First-principles data

Sr2MgPt4In3 (space group P-4m2) by r2SCAN -> width of hyperbolic range 0.00 eV, mean interband ε2 from 800 to 2500 nm 39
BaRhGa6 (space group P4/mmm) by r2SCAN -> width of hyperbolic range 0.00 eV, mean interband ε2 from 800 to 2500 nm 43